| Compound | Space group | Method | Remark | Result |
|---|---|---|---|---|
| cubic Ba1 Sb3 Sr3 | P213, cubic | r2SCAN+rVV10 | - | unit cell volume (Z = 4) 1023 Å³; volume per atom 36.55 Å³ |
| Zn3N2 | R-3c | PET-MAD-S 1.6 (machine-learned potential) | - | unit cell volume (hexagonal axes, Z = 6) 338.7 Å³; volume per atom 11.29 Å³ |
| trigonal Ba1 Ga2 Ge2 | P-3m1, trigonal | r2SCAN meta-GGA | - | unit cell volume (5 atoms) 124.4 Å³ |
| NiAu7 | Fm-3m | SevenNet-l3i5 (machine-learned potential) | - | unit cell volume (32 atoms) 556.6 Å³; volume per atom 17.39 Å³ |
| trigonal Al2 Ga1 Sb3 | P3m1, trigonal | PBEsol+D3(BJ) | - | unit cell volume (Z = 1) 168.4 Å³ |
| monoclinic Ag1 Mg6 Ni2 | C2/m, monoclinic | r2SCAN meta-GGA | - | unit cell volume 308.4 Å³; number of atoms in the cell 18; volume per atom 17.13 Å³ |
| ZnC3O3N5H5 | Cc | r2SCAN+rVV10 | - | unit cell volume (Z = 4) 638.5 Å³ |
| hexagonal Ir1 Rh2 Sn3 Y3 | P-62m, hexagonal | r2SCAN meta-GGA | - | unit cell volume 189.9 Å³; number of formula units Z 1; volume per atom 21.10 Å³ |
| triclinic Ca16 Cr15 O48 W1 | P-1, triclinic | r2SCAN+U | - | unit cell volume (80 atoms) 848.8 Å³ |
| tetragonal Au2 B1 O4 Sc1 | I-4, tetragonal | optPBE-vdW | - | unit cell volume (16 atoms) 203.6 Å³ |
| La8As4Sb3P | I4/mmm | r2SCAN meta-GGA | - | unit cell volume (32 atoms) 1011 Å³ |
| rhombohedral Ba3 O9 Sc4 | R-3, rhombohedral | r2SCAN meta-GGA | - | unit cell volume (hexagonal axes, 48 atoms) 691.2 Å³ |
| CSi9 | I-4 | PET-OMat-S (machine-learned potential) | - | unit cell volume 357.6 Å³; number of atoms in the cell 20; volume per atom 17.88 Å³ |
| BaTiAs2S8 | P-3 | r2SCAN meta-GGA | - | unit cell volume 280.0 Å³; number of formula units Z 1 |
| monoclinic Al1 In1 O6 Rb6 | Cm, monoclinic | DFT-LDA | - | unit cell volume 536.0 Å³; number of formula units Z 2; volume per atom 19.14 Å³ |
| orthorhombic As2 Cr1 P4 V7 | Cmcm, orthorhombic | GGA-PBE | - | unit cell volume 765.0 Å³; number of formula units Z 4; volume per atom 13.66 Å³ |
| cubic Cr1 Eu2 H6 | Fm-3m, cubic | r2SCAN meta-GGA | - | unit cell volume (36 atoms) 404.3 Å³ |
| orthorhombic Cu2GeSe3 | - | GGA-PBE | - | unit cell volume 268.3 Å³; number of atoms in the cell 12; volume per atom 22.36 Å³ |
| trigonal Pb3 Se2 Te1 | P31m, trigonal | GGA-PBEsol | - | unit cell volume 447.8 Å³; number of formula units Z 2 |
| triclinic Ca1 F6 Mo1 | P-1, triclinic | r2SCAN+U | - | unit cell volume 136.8 Å³; number of atoms in the cell 8; volume per atom 17.10 Å³ |
| rhombohedral Ba2 Mn1 O8 Re1 Sr1 | R3m, rhombohedral | r2SCAN meta-GGA | - | unit cell volume (hexagonal axes, 39 atoms) 618.8 Å³ |
| tetragonal Cr1 Ga3 | P42/mnm, tetragonal | r2SCAN meta-GGA | - | unit cell volume (Z = 4) 267.0 Å³ |
| tetragonal Ag1 As1 Mn1 | P4/nmm, tetragonal | GGA-PBE | - | unit cell volume (6 atoms) 104.3 Å³ |
| PtCoPb2O6 | R-3 | GGA-PBEsol | doubtful | unit cell volume (hexagonal axes, 30 atoms) 349.4 Å³ |
| Ba4FeCoO6 | C2/m | HSE06 hybrid DFT | - | unit cell volume (24 atoms) 408.9 Å³ |
| TaAl3 | P4/mmm | PET-MAD-S 1.6 (machine-learned potential) | - | unit cell volume 65.28 Å³; number of formula units Z 1 |
| LaAu3In3Sn | Pmm2 | r2SCAN meta-GGA | - | unit cell volume (8 atoms) 192.1 Å³ |
| orthorhombic Bi2 F7 Rb1 | Cmcm, orthorhombic | r2SCAN meta-GGA | - | unit cell volume 713.6 Å³; number of atoms in the cell 40 |
| tetragonal Al1 Ga2 In1 P4 | P-42m, tetragonal | GFN1-xTB (tight binding) | - | unit cell volume 183.0 Å³; number of formula units Z 1 |
| CdI2-type HfSe2 | - | DFT-LDA | - | unit cell volume (3 atoms) 69.88 Å³ |
| hexagonal diamond (C) | - | GFN1-xTB (tight binding) | - | unit cell volume (4 atoms) 22.32 Å³ |
| rhombohedral Ag3 F1 S1 | R3, rhombohedral | r2SCAN meta-GGA | - | unit cell volume (hexagonal axes) 1072 Å³; number of formula units Z 12 |